La2Pt3InSi4 (space group P-4m2), neutral La vacancy, 30-atom cell, from the pure elements by PBEsol => E_form 4.7 eV
CaAu2InGa (space group P4/nmm) by r²SCAN => real relative permittivity (n² − k²) at 633 nm -16, optical dielectric constant (imaginary part, 633 nm) 15